Computed values

Ta2VRu (space group Fm-3m) was studied in r²SCAN, where its average Bader charge of Ta equals 0.65 e, its average Bader charge of V equals 0.37 e and its average Bader charge of Ru equals -1.67 e. Within r²SCAN, Pb4TiO6 (space group Cc) is found to have an average Bader charge of Pb of 1.31 e, an average Bader charge of Ti of 2.18 e and an average Bader charge of O of -1.24 e. Within r²SCAN, Lu2Ni2In (space group P4/mbm) is found to have an average Bader charge of Lu of 1.50 e, an average Bader charge of Ni of -1.17 e and an average Bader charge of In of -0.66 e. Ni2Pd3Cu4 (space group C2/m) was studied in r²SCAN, where its average Bader charge of Ni equals 0.17 e, its average Bader charge of Pd equals -0.33 e and its average Bader charge of Cu equals 0.16 e. Within r²SCAN, LuNi2Si2 (space group I4/mmm) is found to have an average Bader charge of Lu of 1.71 e, an average Bader charge of Ni of -0.64 e and an average Bader charge of Si of -0.22 e. MgIn3Ga (space group P-1) was studied in r²SCAN, where its average Bader charge of Mg equals 1.47 e, its average Bader charge of In equals -0.27 e and its average Bader charge of Ga equals -0.67 e. Within r2SCAN+rVV10, Cs6K3GaSb4 (space group P63/mmc) is found to have an average Bader charge of Cs of 0.66 e, an average Bader charge of K of 0.72 e, an average Bader charge of Ga of 0.10 e and an average Bader charge of Sb of -1.55 e. HfNbSb (space group Pmmn) was studied in r²SCAN, where its average Bader charge of Hf equals 1.23 e, its average Bader charge of Nb equals 0.35 e and its average Bader charge of Sb equals -1.58 e. Within r²SCAN, MgPd3Sb (space group P2/m) is found to have an average Bader charge of Mg of 1.60 e, an average Bader charge of Pd of -0.62 e and an average Bader charge of Sb of 0.26 e. Sc5Ge3S (space group P63/mcm) was studied in r²SCAN, where its average Bader charge of Sc equals 1.52 e, its average Bader charge of Ge equals -2.04 e and its average Bader charge of S equals -1.49 e. ZrTa2B6 (space group P6/mmm) was studied in r²SCAN, where its average Bader charge of Zr equals 1.63 e, its average Bader charge of Ta equals 1.51 e and its average Bader charge of B equals -0.77 e. Within r²SCAN, Sc12Mn5C15 (space group P-62m) is found to have an average Bader charge of Sc of 1.71 e, an average Bader charge of Mn of 0.41 e and an average Bader charge of C of -1.50 e. Within r²SCAN, Ac(OH)3 (space group P63/m) is found to have an average Bader charge of Ac of 2.38 e, an average Bader charge of O of -1.33 e and an average Bader charge of H of 0.54 e. Mg4Zr5 (space group I4/mmm) was studied in r²SCAN, where its average Bader charge of Mg equals 1.19 e and its average Bader charge of Zr equals -0.96 e. Within r²SCAN, YRuIrGa2 (space group I-4m2) is found to have an average Bader charge of Y of 1.85 e, an average Bader charge of Ru of -0.74 e, an average Bader charge of Ir of -1.31 e and an average Bader charge of Ga of 0.10 e. WF5 (space group C2/c) was studied in r2SCAN+U+rVV10, where its average Bader charge of W equals 3.18 e and its average Bader charge of F equals -0.64 e. Within r²SCAN, V2Co2GaSb (space group I-42d) is found to have an average Bader charge of V of 1.09 e, an average Bader charge of Co of -0.95 e, an average Bader charge of Ga of -0.03 e and an average Bader charge of Sb of -0.25 e. Within r²SCAN, Mg16GaAl12 (space group Cm) is found to have an average Bader charge of Mg of 1.39 e, an average Bader charge of Ga of -1.68 e and an average Bader charge of Al of -1.71 e. Ba2ScO4 (space group I4/mmm) was studied in r²SCAN, where its average Bader charge of Ba equals 1.55 e, its average Bader charge of Sc equals 2.05 e and its average Bader charge of O equals -1.29 e. Within r²SCAN, BaYPt10 (space group Pmmm) is found to have an average Bader charge of Ba of 1.36 e, an average Bader charge of Y of 1.99 e and an average Bader charge of Pt of -0.33 e. VPdGa2 (space group P4/mmm) was studied in r²SCAN, where its average Bader charge of V equals 0.65 e, its average Bader charge of Pd equals -0.52 e and its average Bader charge of Ga equals -0.07 e. Within r²SCAN, CoTiS2 (space group Pnma) is found to have an average Bader charge of Co of 0.28 e, an average Bader charge of Ti of 1.63 e and an average Bader charge of S of -0.95 e. Within r2SCAN+rVV10, SrAt3 (space group P21/m) is found to have an average Bader charge of Sr of 1.51 e and an average Bader charge of At of -0.50 e. Within r2SCAN+U, RbAgPuCl5 (space group C2/c) is found to have an average Bader charge of Rb of 0.89 e, an average Bader charge of Ag of 0.61 e, an average Bader charge of Pu of 2.07 e and an average Bader charge of Cl of -0.71 e. Within r²SCAN, BaNi2P4 (space group I4/mmm) is found to have an average Bader charge of Ba of 1.37 e, an average Bader charge of Ni of 0.04 e and an average Bader charge of P of -0.37 e. Within r²SCAN, Sr(NH2)2 (space group P21/c) is found to have an average Bader charge of Sr of 1.59 e, an average Bader charge of N of -1.39 e and an average Bader charge of H of 0.29 e. Sc6Ni5Ga (space group Cmmm) was studied in r²SCAN, where its average Bader charge of Sc equals 1.48 e, its average Bader charge of Ni equals -1.51 e and its average Bader charge of Ga equals -1.33 e. Sc3FeGa5 (space group Amm2) was studied in r²SCAN, where its average Bader charge of Sc equals 1.48 e, its average Bader charge of Fe equals -0.32 e and its average Bader charge of Ga equals -0.83 e. Within r²SCAN, Ca4LaIn5 (space group P4/mmm) is found to have an average Bader charge of Ca of 1.31 e, an average Bader charge of La of 1.17 e and an average Bader charge of In of -1.28 e. Within r2SCAN+U, Na2Fe(HPO3)2 (space group Pnma) is found to have an average Bader charge of Na of 0.90 e, an average Bader charge of Fe of 1.55 e, an average Bader charge of H of -0.61 e, an average Bader charge of P of 3.67 e and an average Bader charge of O of -1.58 e. Within r2SCAN+U, TlFe(PO4)2 (space group C2/m) is found to have an average Bader charge of Tl of 1.81 e, an average Bader charge of Fe of 2.06 e, an average Bader charge of P of 3.88 e and an average Bader charge of O of -1.45 e. Within r2SCAN+U, GaCrSbO6 (space group P42nm) is found to have an average Bader charge of Ga of 2.06 e, an average Bader charge of Cr of 2.14 e, an average Bader charge of Sb of 3.10 e and an average Bader charge of O of -1.22 e.